First-principles data

Calculations on monoclinic MgInSiN3 [Cc] with LDA yield a unit-cell volume of 285.3 Å³ and a number of atoms in the cell of 24. With LDA, we obtain for antifluorite Rb2Te a unit-cell volume (12 atoms) of 563.7 Å³ and a volume per atom of 46.97 Å³. Calculations on monoclinic GdSc22CrTe12Se24 [Pm] with r2SCAN+rVV10 yield a unit-cell volume (Z = 1) of 1598 Å³. With HSE06, we obtain for rhombohedral BeZn3Se3Te [R3m] a unit-cell volume (hexagonal axes) of 553.5 Å³, a number of atoms in the cell of 24 and a volume per atom of 23.06 Å³. Calculations on trigonal HfZrN (hafnium zirconium nitride) [P-3m1] with r2SCAN yield a unit-cell volume of 95.70 Å³, a number of atoms in the cell of 6 and a volume per atom of 15.95 Å³. With r2SCAN, we obtain for tetragonal Na2Fe2OTe2 [I4/mmm] a unit-cell volume (14 atoms) of 281.1 Å³. With r2SCAN, we obtain for ye'elimite (Ca4Al6O12(SO4)) [I-43m] a unit-cell volume of 749.5 Å³ and a number of atoms in the cell of 54. Calculations on tetragonal ZrRu2N (zirconium ruthenium nitride) [P4/nmm] with HSE06 (remark: doubtful) yield a unit-cell volume (Z = 2) of 104.1 Å³. With revTPSS, we obtain for triclinic Hg7InS6Cl5 [P-1] a unit-cell volume of 1009 Å³, a number of atoms in the cell of 38 and a volume per atom of 26.55 Å³. Calculations on TiVGe2Si2 [F222] with PET-OMAD-S (machine-learned potential) yield a unit-cell volume of 335.6 Å³ and a number of atoms in the cell of 24. With TM, we obtain for cubic Fe3CoN4 (iron cobalt nitride) [P-43m] a unit-cell volume of 74.59 Å³ and a number of formula units Z of 1. With HSE06, we obtain for tetragonal TaVNbRu intermetallic [P4mm] a unit-cell volume of 62.19 Å³ and a number of atoms in the cell of 4. With PBE, we obtain for Ga3BAs4 [P-43m] a unit-cell volume of 169.2 Å³ and a number of atoms in the cell of 8. With r2SCAN+U+rVV10, we obtain for FeI2F2 [Cmmm] a unit-cell volume (Z = 2) of 221.1 Å³. With r2SCAN, we obtain for Nb4RuPt3 [I4/mmm] a unit-cell volume of 256.5 Å³ and a number of formula units Z of 2. With SevenNet-l3i5 (machine-learned potential), we obtain for CaZn3SeTe3 [R3m] a unit-cell volume (hexagonal axes) of 746.2 Å³ and a number of formula units Z of 3. With HSE06+D3, we obtain for monoclinic C2H12B2N2 [P2_1/c] (remark: doubtful: two programs disagree under rVV10) a unit-cell volume of 259.5 Å³ and a number of atoms in the cell of 36. Calculations on W [Im-3m] with r2SCAN yield a unit-cell volume of 31.81 Å³, a number of atoms in the cell of 2 and a volume per atom of 15.91 Å³. With MACE-MPA-0 (machine-learned potential), we obtain for MgLa2IrO6 [P21/c] a unit-cell volume of 255.5 Å³ and a number of formula units Z of 2. Calculations on tetragonal LaZnSi (lanthanum zinc silicide) [I4_1md] with r2SCAN yield a unit-cell volume of 269.9 Å³ and a number of formula units Z of 4. Calculations on tetragonal Sr2Ca2As2S [I4/mmm] with r2SCAN-L yield a unit-cell volume of 418.2 Å³ and a number of formula units Z of 2. With r2SCAN+U, we obtain for trigonal CsRbNpF6 (cesium rubidium neptunium fluoride) [P-31c] a unit-cell volume (18 atoms) of 447.7 Å³. Calculations on Ni2Be3Si [P-3m1] with PBE yield a unit-cell volume of 56.82 Å³ and a number of formula units Z of 1. Calculations on MoPt2-type VPt2 [Immm] with vdW-DF-cx yield a unit-cell volume of 85.68 Å³ and a number of formula units Z of 2.